{"formula": "orthorhombic Mg2Ga", "sg": "#62", "xc": "r2SCAN", "formation energy relative to the convex hull [meV atom⁻¹]": 12, "E_coh [eV per atom]": 2.23, "density of states at the Fermi level [per eV per atom]": 0.32, "unrenormalized Sommerfeld coefficient γ_0 [mJ/(mol K²)]": 2.25, "D_calc [g/cm3]": 3.31, "measured": "Mg2Ga (P-62c): density 3.25 g/cm³ (single crystal, X-ray density)"}
{"formula": "rhombohedral W2Cr3Mn", "sg": "#166", "xc": "r2SCAN", "formation energy relative to the convex hull [meV atom⁻¹]": 234, "E_coh [eV per atom]": 4.70, "density of states at the Fermi level [per eV per atom]": 0.82, "unrenormalized Sommerfeld coefficient γ_0 [mJ/(mol K²)]": 11.64, "D_calc [g/cm3]": 12.35, "ΔE_f with SOC [eV per atom]": 0.238}
{"formula": "MgScNi", "case": "thin (001)-oriented layer, thickness t ≈ 8 Å (ordered-cell indices)", "xc": "PBEsol+DMFT", "γ [mJ/(mol K²)]": 6.552}
{"formula": "CaMnIn5", "sg": "P4/mmm", "xc": "r2SCAN", "formation energy relative to the convex hull [meV atom⁻¹]": 16, "E_coh [eV per atom]": 2.73, "density of states at the Fermi level [per eV per atom]": 0.41, "unrenormalized Sommerfeld coefficient γ_0 [mJ/(mol K²)]": 6.65, "D_calc [g/cm3]": 6.52}
{"formula": "orthorhombic CoPtGa2O6", "sg": "#58", "xc": "PET-OMat, harmonic, at constant volume, on a structure that the potential relaxed and DFT didn't", "harmonic heat capacity at 298 K by a learned potential [J/(mol K)]": 190}
{"formula": "tetragonal trititanium aluminide (Ti3Al)", "sg": "#139", "xc": "PET-OMAD-S (machine-learned potential)", "lowest zone-center optical phonon frequency (negative if imaginary) [cm-1]": 190.9, "orientation-averaged linear thermal expansion coefficient α_L(300 K) [×10⁻⁶ K⁻¹]": 10.36, "Grüneisen parameter at 300 K": 1.409, "C_p(300 K) [J/(mol K)]": 92.28, "third-law entropy at 298.15 K [J/(mol K)]": 107.36, "measured": "Ti3Al (D0_19, P63/mmc): linear thermal expansion coefficient 12 10⁻⁶/K"}
{"formula": "tetragonal TiAg2", "sg": "#129", "xc": "PBEsol+DMFT", "γ [mJ/(mol K²)]": 5.040}
{"formula": "orthorhombic HfYB4", "sg": "#47", "xc": "PET-OMAD-S (machine-learned potential)", "lowest zone-center optical phonon frequency (negative if imaginary) [cm-1]": 174.6, "orientation-averaged linear thermal expansion coefficient α_L(300 K) [×10⁻⁶ K⁻¹]": 6.581, "Grüneisen parameter at 300 K": 1.443, "C_p(300 K) [J/(mol K)]": 103.68, "third-law entropy at 298.15 K [J/(mol K)]": 89.22}
{"formula": "trigonal La3ZnAl2", "sg": "#164", "xc": "r2SCAN", "formation energy relative to the convex hull [meV atom⁻¹]": 59, "E_coh [eV per atom]": 3.77, "density of states at the Fermi level [per eV per atom]": 0.82, "unrenormalized Sommerfeld coefficient γ_0 [mJ/(mol K²)]": 11.58, "D_calc [g/cm3]": 5.40}
{"formula": "orthorhombic Cs2Li14Pb3O14", "sg": "#71", "xc": "r2SCAN", "phonon entropy S_ph(50 K) [J/(mol K)]": 46, "phonon entropy S_ph(100 K) [J/(mol K)]": 148, "phonon entropy S_ph(200 K) [J/(mol K)]": 393, "phonon entropy S_ph(298 K) [J/(mol K)]": 620, "phonon entropy S_ph(600 K) [J/(mol K)]": 1115, "phonon entropy S_ph(1000 K) [J/(mol K)]": 1518}
{"formula": "cubic NiAu7", "sg": "#225", "xc": "r2SCAN", "formation energy relative to the convex hull [meV atom⁻¹]": 73, "E_coh [eV per atom]": 3.50, "density of states at the Fermi level [per eV per atom]": 0.34, "unrenormalized Sommerfeld coefficient γ_0 [mJ/(mol K²)]": 6.40, "D_calc [g/cm3]": 17.84, "ΔE_f with SOC [eV per atom]": 0.063}
{"formula": "monoclinic Sr2CuAu6Al", "sg": "#12", "xc": "r2SCAN", "formation energy relative to the convex hull [meV atom⁻¹]": 73, "E_coh [eV per atom]": 3.69, "density of states at the Fermi level [per eV per atom]": 0.35, "unrenormalized Sommerfeld coefficient γ_0 [mJ/(mol K²)]": 8.3, "D_calc [g/cm3]": 10.56, "ΔE_f with SOC [eV per atom]": -0.528}
{"formula": "tetragonal Ti3NbNi12", "sg": "#123", "xc": "r2SCAN", "formation energy relative to the convex hull [meV atom⁻¹]": 58, "E_coh [eV per atom]": 5.13, "density of states at the Fermi level [per eV per atom]": 0.69, "unrenormalized Sommerfeld coefficient γ_0 [mJ/(mol K²)]": 25.9, "D_calc [g/cm3]": 8.43}
{"formula": "tetragonal ordered Zr0.5Ti0.5NiGe2", "sg": "#99", "xc": "PBEsol+DMFT", "γ [mJ/(mol K²)]": 6.632}
{"formula": "hexagonal Pd2Ni3In3", "sg": "#189", "xc": "PBEsol+DMFT", "γ [mJ/(mol K²)]": 12.032}
{"formula": "cubic ordered Mg0.5Zn0.5Ag", "sg": "#225", "xc": "PET-OMAD-S (machine-learned potential)", "lowest zone-center optical phonon frequency (negative if imaginary) [cm-1]": 98.29, "orientation-averaged linear thermal expansion coefficient α_L(300 K) [×10⁻⁶ K⁻¹]": 23.30, "Grüneisen parameter at 300 K": 2.452, "C_p(300 K) [J/(mol K)]": 50.18, "third-law entropy at 298.15 K [J/(mol K)]": 80.40}
{"formula": "tetragonal ordered SrIn0.8Al0.2", "sg": "#123", "xc": "r2SCAN", "formation energy relative to the convex hull [meV atom⁻¹]": 56, "E_coh [eV per atom]": 2.67, "density of states at the Fermi level [per eV per atom]": 0.51, "unrenormalized Sommerfeld coefficient γ_0 [mJ/(mol K²)]": 2.40, "D_calc [g/cm3]": 4.67}
{"formula": "tetragonal BaMg2Si2", "sg": "#139", "xc": "r2SCAN", "phonon entropy S_ph(50 K) [J/(mol K)]": 12.5, "phonon entropy S_ph(100 K) [J/(mol K)]": 44.5, "phonon entropy S_ph(200 K) [J/(mol K)]": 105.5, "phonon entropy S_ph(298 K) [J/(mol K)]": 149.5, "phonon entropy S_ph(600 K) [J/(mol K)]": 232.5, "phonon entropy S_ph(1000 K) [J/(mol K)]": 295.5}
{"formula": "GdScGeH", "sg": "I4/mmm", "xc": "r2SCAN", "formation energy relative to the convex hull [meV atom⁻¹]": 83, "E_coh [eV per atom]": 4.35, "density of states at the Fermi level [per eV per atom]": 0.31, "unrenormalized Sommerfeld coefficient γ_0 [mJ/(mol K²)]": 2.92, "D_calc [g/cm3]": 6.42}
{"formula": "tetragonal SrAu2Ge2", "sg": "#139", "xc": "r2SCAN", "C_v(50 K) [J/(mol K)]": 66.5, "C_v(100 K) [J/(mol K)]": 101.0, "C_v(200 K) [J/(mol K)]": 117.5, "C_v(298 K) [J/(mol K)]": 121.5, "C_v(600 K) [J/(mol K)]": 124.0, "C_v(1000 K) [J/(mol K)]": 124.5}
{"formula": "tetragonal LaTiGe", "sg": "#139", "xc": "r2SCAN", "formation energy relative to the convex hull [meV atom⁻¹]": 10, "E_coh [eV per atom]": 4.89, "density of states at the Fermi level [per eV per atom]": 0.48, "unrenormalized Sommerfeld coefficient γ_0 [mJ/(mol K²)]": 3.39, "D_calc [g/cm3]": 5.99}
{"formula": "tetragonal ordered Ba0.0625Sr0.9375", "sg": "#123", "xc": "r2SCAN", "E_coh [eV per atom]": 1.81, "density of states at the Fermi level [per eV per atom]": 0.72, "unrenormalized Sommerfeld coefficient γ_0 [mJ/(mol K²)]": 1.69, "D_calc [g/cm3]": 2.60}
{"formula": "cubic Mg10Ir19B16", "sg": "#217", "xc": "r2SCAN", "formation energy relative to the convex hull [meV atom⁻¹]": 0.0, "E_coh [eV per atom]": 6.11, "density of states at the Fermi level [per eV per atom]": 0.26, "unrenormalized Sommerfeld coefficient γ_0 [mJ/(mol K²)]": 27.4, "D_calc [g/cm3]": 11.45, "ΔE_f with SOC [eV per atom]": -0.501, "measured": "Sommerfeld coefficient 52.2 mJ/(mol K²)"}
{"formula": "tetragonal Co2CuAl3", "sg": "#123", "case": "(101) face, slab thickness = 5.4 Å", "xc": "PBEsol+DMFT", "γ [mJ/(mol K²)]": 18.504}
{"formula": "orthorhombic BiCr2IrO8", "sg": "#65", "xc": "r²SCAN+U", "formation energy relative to the convex hull [meV atom⁻¹]": 60, "density of states at the Fermi level [per eV per atom]": 0.11, "unrenormalized Sommerfeld coefficient γ_0 [mJ/(mol K²)]": 3.2, "D_calc [g/cm3]": 7.96, "ΔE_f with SOC [eV per atom]": -1.553}
{"formula": "monoclinic La4SnAs2Se", "sg": "#10", "xc": "r²SCAN+rVV10", "formation energy relative to the convex hull [meV atom⁻¹]": 52, "E_coh [eV per atom]": 5.36, "density of states at the Fermi level [per eV per atom]": 0.19, "unrenormalized Sommerfeld coefficient γ_0 [mJ/(mol K²)]": 3.60, "D_calc [g/cm3]": 6.13, "ΔE_f with SOC [eV per atom]": -1.716}
{"formula": "BaPd3Rh4O12", "sg": "Im-3", "xc": "r2SCAN", "formation energy relative to the convex hull [meV atom⁻¹]": 60, "E_coh [eV per atom]": 4.53, "density of states at the Fermi level [per eV per atom]": 0.50, "unrenormalized Sommerfeld coefficient γ_0 [mJ/(mol K²)]": 23.6, "D_calc [g/cm3]": 8.02}
{"formula": "trigonal TaNi2P2", "sg": "#164", "xc": "PBEsol+DMFT", "γ [mJ/(mol K²)]": 6.580}
{"formula": "VTiMoS6", "sg": "P3m1", "xc": "PBEsol+DMFT", "γ [mJ/(mol K²)]": 12.510}
{"formula": "tetragonal MgCu4Zn8", "sg": "#139", "xc": "r2SCAN", "formation energy relative to the convex hull [meV atom⁻¹]": 22, "E_coh [eV per atom]": 2.35, "density of states at the Fermi level [per eV per atom]": 0.16, "unrenormalized Sommerfeld coefficient γ_0 [mJ/(mol K²)]": 4.8, "D_calc [g/cm3]": 7.40}
{"formula": "tetragonal Ag15In4Sb", "sg": "#123", "xc": "r2SCAN", "formation energy relative to the convex hull [meV atom⁻¹]": 36, "E_coh [eV per atom]": 2.78, "density of states at the Fermi level [per eV per atom]": 0.27, "unrenormalized Sommerfeld coefficient γ_0 [mJ/(mol K²)]": 12.6, "D_calc [g/cm3]": 9.84, "ΔE_f with SOC [eV per atom]": -0.025}
{"formula": "rhombohedral BaIr2O6", "sg": "#146", "xc": "r2SCAN", "formation energy relative to the convex hull [meV atom⁻¹]": 44, "E_coh [eV per atom]": 5.09, "density of states at the Fermi level [per eV per atom]": 0.29, "unrenormalized Sommerfeld coefficient γ_0 [mJ/(mol K²)]": 6.12, "D_calc [g/cm3]": 7.37, "ΔE_f with SOC [eV per atom]": -1.411}